- Tm4O4(BO3)Cl [P21/c, #14]: r²SCAN (remark: 4f levels left out) E_hull 2 meV per atom, mass per unit volume 8.00 g cm⁻³
- Ca2ZrTiN4 [P2/m, #10]: r2SCAN with spin–orbit coupling r²SCAN bandgap including SOC 0.47 eV
- Y5InGe2 [I4/mcm]: r²SCAN N_4d(EF) of Y in states/(eV·Y atom) 0.68, N_5s(EF) of In in states/(eV·In atom) 0.006, N_5p(EF) of In in states/(eV·In atom) 0.13, N_4s(EF) of Ge in states/(eV·Ge atom) 0.009, N_4p(EF) of Ge in states/(eV·Ge atom) 0.11
- Ca2CdO3 [C2/c, #15]: PBEsol ΔEf -2.41 eV per atom